## CaAl2Ge2 (calcium aluminum germanide) in P-3m1
DFT-PBEsol results
cell volume: 105.7 Å³
number of atoms in the cell: 5

## BiSeI in P21/m
r2SCAN+D3(BJ) results
cell volume (6 atoms): 216.4 Å³